Calculated properties

Within r²SCAN+rVV10 with HSE06 band edges, Fm-3m barium selenide (100) deposited on P2/c gadolinium tantalate (001) (remark: 4f levels left out) is found to have a valence band offset (BaSe relative to GdTaO4) of 2.79 eV and a conduction band offset (BaSe relative to GdTaO4) of -0.14 eV.
Cu3BiSe3 (R-3, No. 148) was studied in r²SCAN shifted to the HSE06 gap+SOC, where its calculated E_onset − E_g equals 0.05 eV, its photon energy hν at the 10 per micron onset of direct absorption equals 1.02 eV, its direct absorption coefficient at 589 nm equals 49 per μm and its ideal solar conversion efficiency of a 0.5 micron thick PV cell without phonon-assisted absorption equals 26.0 %.
Within r²SCAN, MoAu2PtO6 (Pbca, No. 61) is found to have an average volume per atom of 13.1 Å3/atom.
Within r²SCAN, Zn3Ag2Mg3 (Pmmm, No. 47) is found to have a ρ × λ (worst axis) of 12.2 ×10⁻¹⁶ Ω m².